CrS2 [R3m], at 300 K; r2SCAN+rVV10; cubic forces at classical thermal displacements percent of harmonic 15; four phonon percent of heat carrying phonons scattering 3; tunnelling percent of conductivity 0.00
MgGeAsP [I212121]; PET-OMat-S (machine-learned potential); volume 24.0 Å³ per atom